Computed values

With r²SCAN+rVV10, we obtain for Cu2 F1 P1 Se4 (C2221) a formation energy per atom of -0.54 eV per atom.
Calculations on Cu1 La2 Zn3 (Pmm2) with r2SCAN meta-GGA yield an electron occupation of the 3d subshell per zinc atom of 9.9 and a mean energy of the filled zinc 3d states measured from the Fermi level of -7.33 eV.
Calculations on mobile holes (h⁺) in beta-silver molybdate with r²SCAN+SOC yield a maximum power factor per unit relaxation time (PF/τ) at 300 K of 12 ×10¹⁰ W/(m K² s), a maximum power factor per unit relaxation time (PF/τ) at 600 K of 21 ×10¹⁰ W/(m K² s) and a maximum power factor per unit relaxation time (PF/τ) at 900 K of 22 ×10¹⁰ W/(m K² s).
With DD-RSH-CAM, we obtain for a zirconium atom occupying a lanthanum lattice site (ZrLa) in La1 Te3 Y1 (Cmcm) a (+1/0) charge transition level above the VBM of 0.59 eV and a (+1/0) charge transition level below the CBM of 0.02 eV.
Calculations on La2RhPd3As4 (P-4m2) with r2SCAN meta-GGA yield an average QTAIM atomic volume of La of 21.5 Å³, an average QTAIM atomic volume of Rh of 19.2 Å³, an average QTAIM atomic volume of Pd of 18.6 Å³ and an average QTAIM atomic volume of As of 19.1 Å³.
Calculations on La3U2Tc4 (C2/m) with r2SCAN meta-GGA yield an imaginary part of the interband dielectric function at 0.5 eV of 83, an imaginary part of the interband dielectric function at 0.75 eV of 60, an imaginary part of the interband dielectric function at 1 eV of 52, an imaginary part of the interband dielectric function at 1.25 eV of 44, an imaginary part of the interband dielectric function at 1.5 eV of 39 and an imaginary part of the interband dielectric function at 2 eV of 26.
With r²SCAN+rVV10, we obtain for Bi2 Ca1 Ir1 (P4/nmm) an atomic volume of 24.8 Å³ per atom.
With r²SCAN+rVV10 with HSE06 band edges, we obtain for a film of LaMg(110) [Pm-3m] on ScAuSn(110) [F-43m] (remark: this method failed a lab check: a barrier's change between two metals on one substrate) an n-type Schottky barrier of 0.26 eV and a p-type Schottky barrier of -0.10 eV.
With GAM, we obtain for ordered Ge3.5Si1.5C2 (R3m) an atomic volume of 16.4 Å³ per atom.
Calculations on Al on Mg's site in MgZnSe2 (I-42d) with r²SCAN+rVV10 with HSE06 band edges yield a (+1/0) charge transition level above the VBM of 3.02 eV and a (+1/0) charge transition level below the CBM of 0.04 eV.
Calculations on CsCl-type cobalt monosilicide (Pm-3m) (uniaxial strain ∥ [001]: +1.6%, transverse dimensions constant) with DFT (PBEsol) yield a calculated band gap E_g of 0.00 eV.
With HSE06 hybrid DFT, we obtain for RbInSb4 (C2) a calculated band gap E_g of 1.60 eV.